formula, symmetry, functional, result
MgHf3ZrN5, Cm, r2SCAN, unit cell volume (20 atoms) 227.4 Å³
Rb2Se3, Cmc21, r2SCAN+rVV10, unit cell volume (Z = 4) 660.6 Å³
Pd6Ga6AlCd2, R-3, PBEsol, "unit cell volume (hexagonal axes, Z = 3) 757.3 Å³; volume per atom 16.83 Å³"
Ti3MoN5, I-4, r2SCAN, unit cell volume 735.1 Å³; number of formula units Z 8
GaAl5P3As3, Pmm2, PET-OMAD-S (machine-learned potential), unit cell volume (Z = 1) 259.2 Å³
CsYSe2, R3m, PET-OMat-S (machine-learned potential), unit cell volume (hexagonal axes) 397.4 Å³; number of atoms in the cell 12
WMoGe2Si2, P4/mmm, r2SCAN, unit cell volume 85.21 Å³; number of atoms in the cell 6; volume per atom 14.20 Å³
HgAl2GeAs4, Pmn21, r2SCAN+rVV10, unit cell volume 379.8 Å³; number of atoms in the cell 16